Computed values

r²SCAN predicts that PdMn₄Nb₅ (space group No. 5) has a conventional cell volume (40 atoms) of 636.4 Å³ and a volume per atom of 15.91 Å³.

PET-OMat-S (machine-learned potential) gives MgSnS2 (space group Pmmm) a unit cell volume (12 atoms) of 259.3 Å³.

r²SCAN predicts that Ca₂C (space group No. 12) has a cell volume (Z = 4) of 355.7 Å³.

PBEsol gives Rh4CoNiZn6 (space group I4/mmm) a conventional cell volume (Z = 2) of 302.7 Å³ and a volume per atom of 12.61 Å³.

GFN1-xTB (tight binding) predicts that BP (space group No. 194) (remark: doubtful: it relaxed to a cell whose proportions differ from the given one's by over 8%) has a volume of the conventional unit cell of 42.64 Å³, a number of formula units Z of 2 and a volume per atom of 10.66 Å³.

PBEsol gives Ta₂Co (space group No. 225) a cell volume (12 atoms) of 203.1 Å³.

r²SCAN gives IrPrSb (space group No. 62) a cell volume V of 274.1 Å³, a number of formula units Z of 4 and a volume per atom of 22.84 Å³.

PW91 gives CsCl-type InPd a volume of the unit cell (2 atoms) of 36.59 Å³.

PBEsol predicts that Ga₂Zn₆Ag₃BO₁₂ (space group No. 23) has a unit cell volume (Z = 2) of 565.9 Å³.

PET-OMat-S (machine-learned potential) predicts that FeTi2Te4 (space group C2/m) has a unit cell volume (Z = 2) of 329.0 Å³.

r²SCAN predicts that Al₈Mn₄Ca (space group No. 139) has a unit cell volume of 415.0 Å³ and a number of atoms in the cell of 26.

MACE-MPA-0+D3(BJ) (machine-learned potential) predicts that TiCaO₃ (space group No. 99) (remark: doubtful: it relaxed to a cell whose proportions differ from the given one's by over 8%) has a volume of the conventional unit cell of 58.98 Å³ and a number of atoms in the cell of 5.